Computed values

Task: estimate the r²SCAN result for hexagonal Pd6Sn2Te [P-62m].
Answer: shortest Pd–Sn bond length 2.64 Å and shortest Pd–Te bond length 2.73 Å

Task: estimate the r²SCAN result for tetragonal RuAl2 [I4/mmm].
Answer: volumetric mass density 6.26 g/cc, cohesive energy 5.24 eV atom⁻¹ and D(E_F) 0.035 per eV per atom
As measured, RuAl2 (Fddd) has a density of 6.206 g/cm³ (X-ray).

Q: What does r²SCAN give for V3W3Si2 [R32]?
A: The electron occupation of the 3d subshell per vanadium atom is 4.0, the band center ε_3d − E_F of occupied V states is -2.04 eV, the electron occupation of the 5d subshell per tungsten atom is 5.1, the band center ε_5d − E_F of occupied W states is -2.86 eV, the electron occupation of the 3p subshell per silicon atom is 3.0 and the band center ε_3p − E_F of occupied Si states is -4.26 eV.

Q: What does r2SCAN+rVV10 give for Pnma PdSi(101) on F-43m GaAs(110) (remark: this method failed a lab check: work of separation)?
A: The W_sep is 1.19 J/m2.